* Cd2AlPN4 in Pmn21: PET-OMat-S (machine-learned potential) unit cell volume 198.5 Å³, number of formula units Z 2
* Li2CdSnPb2 in R3m: PBE unit cell volume (hexagonal axes) 459.1 Å³, number of atoms in the cell 18
* V3Rh2 in Fmmm: r²SCAN unit cell volume 271.0 Å³, number of atoms in the cell 20
* RhO2 in P42/mnm: PET-OMat-S (machine-learned potential) unit cell volume (Z = 2) 63.73 Å³
* NaCuSe2 in Pnnm: r²SCAN+rVV10 volume of the conventional unit cell (8 atoms) 176.1 Å³
* VC in Cmcm: PBEsol volume of the unit cell (8 atoms) 65.62 Å³
* CoBr2 in I-42d: r²SCAN+U+rVV10 volume of the unit cell (12 atoms) 342.4 Å³
* NaYBi2O6 in R3: SevenNet-0 (machine-learned potential) unit cell volume (hexagonal axes, 30 atoms) 464.4 Å³
* Li3TaO4 in P2/c: r²SCAN cell volume V 446.4 Å³, number of formula units Z 6
* Ba2GaSn2 in Cmc21: PET-MAD-S 1.6 (machine-learned potential) volume of the conventional unit cell 736.1 Å³, number of formula units Z 4
* GaSbSeTe2 in C2/m: rVV10 unit cell volume (20 atoms) 638.4 Å³
* La2CuAuSe4 in Pma2: r²SCAN+rVV10 cell volume V (Z = 2) 386.2 Å³, volume per atom 24.14 Å³
* Sc3Co2Ni7 in R-3m: r²SCAN cell volume (hexagonal axes) 466.9 Å³, number of atoms in the cell 36, volume per atom 12.97 Å³
* LiAgAlGaS4 in I-4: LDA volume of the unit cell (16 atoms) 312.8 Å³
* FeRh3Al4 in P4/mmm: r²SCAN unit-cell volume 103.5 Å³, number of formula units Z 1, volume per atom 12.94 Å³
* CaHfLi2Sn4 in P4/mmm: PET-OMAD-S (machine-learned potential) unit cell volume (Z = 1) 173.6 Å³